Computed values

compound	space group	functional	field gradient Vzz (Zn) [×10²¹ V/m²]	field gradient's asymmetry (Zn)	quadrupole coupling size (Zn) [MHz]	highest NQR line (Zn) [MHz]
Sr3ZnSi2	P21/c	DFT (r2SCAN)	-14.4	0.03	42.6	12.8